First-principles data

| crystal | symmetry | method | remark | magnetization M [μB/atom] |
|---|---|---|---|---|
| Tl<sub>3</sub>Cu<sub>2</sub>PdBr<sub>8</sub> | P-3m1 | r²SCAN+U+rVV10 | - | 0.04 |
| Cu<sub>4</sub>SnTe<sub>4</sub> | P6<sub>3</sub>mc | r²SCAN+rVV10 | - | 0.00 |
| V<sub>6</sub>ReGa | Pm-3 | DFT (r2SCAN) | - | 0.00 |
| AgCuF<sub>3</sub> | C2/m | r²SCAN+U | - | 0.00 |
| TlIn2Se4 | Fd-3m | DFT (r2SCAN) | - | 0.00 |
| K<sub>8</sub>Sr<sub>4</sub>Hg<sub>4</sub>BiSb<sub>3</sub>As<sub>4</sub> | Pm | r²SCAN+rVV10 | - | 0.00 |
| MnGa2PuO8 | Cmmm | DFT (r2SCAN) | - | 0.42 |
| TiCoZnAl | F-43m | DFT (r2SCAN) | - | 0.00 |
| cubic BiO<sub>2</sub> | - | DFT (r2SCAN) | - | 0.00 |
| NdVO3 | Pm-3m | v2-sregTM | doubtful | 0.99 |
| Fe<sub>7</sub>TaO<sub>12</sub> | Cc | DFT (r2SCAN) | - | 0.00 |
| Ba4CuN3 | P-6m2 | DFT (r2SCAN) | - | 0.00 |
| C9H8MnO6 | P21 | r²SCAN+rVV10 | - | 0.00 |
| LiInS2 | R-3m | r²SCAN+rVV10 | - | 0.00 |
| CaHg<sub>2</sub>F<sub>6</sub> | P-31m | DFT (r2SCAN) | - | 0.00 |
| Sr<sub>2</sub>AgCdSnBi | P3m1 | DFT (r2SCAN) | - | 0.00 |